Computed values

With DFT (r2SCAN), we obtain for tetragonal B2Co5Mg2Si (P4/mbm, tetragonal) a cell volume per atom of 10.2 Å^3/atom. With DFT (r2SCAN), we obtain for monoclinic Be2N3Nb (Cc, monoclinic) a density ρ of 4.40 g/cm^3, a formation energy ΔEcp relative to the most competing phases of 20 meV/atom and a cohesive energy of the solid of 5.87 eV per atom.